Calculated properties

BaPtWO6 (P312)
functional: r2SCAN
stiffness coefficient c11: 187 GPa
stiffness coefficient c12: 109 GPa
stiffness coefficient c13: 64.3 GPa
stiffness coefficient c33: 105 GPa
stiffness coefficient c44: 33.5 GPa
stiffness coefficient c15: -13.0 GPa

Na2Mg(SO3)2·2H2O (P-1)
functional: r²SCAN+rVV10
stiffness coefficient c44: 17.9 GPa
stiffness coefficient c55: 8.4 GPa
stiffness coefficient c66: 34.0 GPa
stiffness coefficient c14: -4.3 GPa
stiffness coefficient c15: 2.5 GPa
stiffness coefficient c16: -5.2 GPa

N2O3Ti3 (#36)
functional: r2SCAN
stiffness coefficient c44: 92.0 GPa
stiffness coefficient c55: 112 GPa
stiffness coefficient c66: 57.3 GPa

Se3SmYb (#63)
functional: r²SCAN+rVV10
stiffness coefficient c44: 19.0 GPa
stiffness coefficient c55: 27.6 GPa
stiffness coefficient c66: 29.5 GPa

NbRhTa14 (#65)
functional: r2SCAN
stiffness coefficient c11: 297 GPa
stiffness coefficient c12: 161 GPa
stiffness coefficient c13: 159 GPa
stiffness coefficient c22: 298 GPa
stiffness coefficient c23: 164 GPa
stiffness coefficient c33: 299 GPa

BLaS3 (#33)
functional: r2SCAN
stiffness coefficient c11: 59.1 GPa
stiffness coefficient c12: 47.8 GPa
stiffness coefficient c13: 45.6 GPa
stiffness coefficient c22: 96.2 GPa
stiffness coefficient c23: 37.0 GPa
stiffness coefficient c33: 93.1 GPa

La4PSb2Se (#10)
functional: r²SCAN+rVV10
stiffness coefficient c44: 55.4 GPa
stiffness coefficient c55: 55.6 GPa
stiffness coefficient c66: 38.9 GPa
stiffness coefficient c15: -20.8 GPa
stiffness coefficient c25: 20.1 GPa
stiffness coefficient c35: -0.7 GPa

Ag2BaSe4Sn (#40)
functional: r²SCAN+rVV10
stiffness coefficient c44: 12.8 GPa
stiffness coefficient c55: 15.5 GPa
stiffness coefficient c66: 16.1 GPa